orthorhombic YScSe₃ (space group No. 62) | r2SCAN | average volume per atom: 24.3 Å^3/atom
monoclinic YSeO₃F (space group No. 11) | r2SCAN+D3(BJ)-ATM | average volume per atom: 16.6 Å^3/atom
trigonal Ti₆PdSn (space group No. 147) | PET-OMat-S (machine-learned potential) | average volume per atom: 17.1 Å^3/atom
cubic Au₇Ga (space group No. 225) | r2SCAN | average volume per atom: 17.4 Å^3/atom
Ba₄Nb₁.₅Ta₀.₅O₉ (space group No. 176), random mixed crystal | r2SCAN | average volume per atom: 17.7 Å^3/atom
Ge2SbS3 (space group P21/m) | r2SCAN+rVV10 | average volume per atom: 23.5 Å^3/atom
trigonal Zr₄CSb₂P (space group No. 164) | rVV10 | average volume per atom: 20.1 Å^3/atom
Mg2Pb3SSe4 (space group R3m) | r2SCAN | average volume per atom: 32.4 Å^3/atom